First-principles data

At the r²SCAN+rVV10 level, tetragonal ditellurium iodide (P4/mmm, tetragonal) shows a volume of the unit cell of 100.6 Å³ and a number of formula units Z of 1.
At the DFT-r2SCAN level, trigonal titanium cadmium oxide (Ti2Cd2O) (P-3m1, trigonal) shows a unit cell volume of 76.95 Å³ and a number of formula units Z of 1.
According to HSEsol, monoclinic InSb2Se4Br (C2/m, monoclinic) has a conventional cell volume (Z = 4) of 867.8 Å³ and a volume per atom of 27.12 Å³.
According to DFT-PBEsol, tetragonal WNbCN (I4_1md, tetragonal) has a cell volume V of 167.8 Å³, a number of atoms in the cell of 16 and a volume per atom of 10.49 Å³.
According to DFT-r2SCAN, cubic VMnFeCo intermetallic (F-43m, cubic) (remark: doubtful) has a volume of the conventional unit cell (16 atoms) of 197.4 Å³ and a volume per atom of 12.34 Å³.
According to optB88-vdW, L12 Ir3Zr (Pm-3m, cubic) has a unit cell volume (4 atoms) of 63.04 Å³ and a volume per atom of 15.76 Å³.
At the DFT-r2SCAN level, monoclinic cadmium selenocyanate (P2_1/c, monoclinic) shows a cell volume V (Z = 2) of 298.3 Å³.
According to rev-vdW-DF2, Mg3PbO4 (I4mm) has a unit cell volume (16 atoms) of 193.2 Å³.